Simulation summary

At the GGA-PBE level, tetragonal Ni12PbSn3 [P4/mmm] shows a net magnetic moment of 0.00 μB/formula unit.
At the r2SCAN meta-GGA level, hexagonal YCd2 [P6/mmm] shows a total magnetic moment of 0.22 μB/formula unit.
At the GGA-PBEsol level, tetragonal Th2Ni2In [P4/mbm] shows a M_tot of 0.00 μB per formula unit.
According to r2SCAN meta-GGA, tetragonal Hf2GaAl [P4/mmm] has a magnetic moment of 0.00 μB per formula unit.
According to GGA-PBEsol, orthorhombic MnFe2CoNi8 [Pmm2] (remark: another spin order may be lower) has a net moment per formula unit of 15.68 μB.
According to r2SCAN meta-GGA, orthorhombic In2HfO5 [Cmcm] has a magnetic moment per formula unit of 0.00 μB.
According to r2SCAN+SOC, Li3GdAs2 [P-3m1] (remark: other calculations of this phase find no net moment) has a net magnetisation per formula unit of 6.98 μ_B.
At the GGA-PBE level, cubic MnHgPb [P-43m] (remark: another spin order may be lower) shows a magnetic moment of 4.10 μB/formula unit.
According to r2SCAN meta-GGA, tetragonal AgAl8 [I4/mmm] has a total spin moment per formula unit of 0.00 μB.
According to DFT-LDA, monoclinic TiTaO4 [C2/m] has a total spin moment of 0.38 μB/formula unit.
At the r2SCAN meta-GGA level, PrMgGa [P-62m] (remark: 4f moments left out) shows a total spin moment per formula unit of 0.00 μB.
At the GGA-PBEsol level, monoclinic ZrVSe4 [Pc] (remark: another spin order may be lower) shows a total magnetic moment of 1.03 μB/formula unit.
At the r2SCAN meta-GGA level, tetragonal In4AlP5 [I-4] shows a magnetic moment per formula unit of 0.00 μB.
According to r2SCAN+rVV10, orthorhombic Hg3CdTe4 [Amm2] has a total spin moment of 0.00 μB per formula unit.
According to r2SCAN meta-GGA, tetragonal V2NiIr9 [P4/mmm] has a magnetic moment per formula unit of 0.00 μB.
According to r2SCAN meta-GGA, orthorhombic AgAl3As2Te2 [Fmm2] has a magnetic moment per formula unit of 0.00 μB.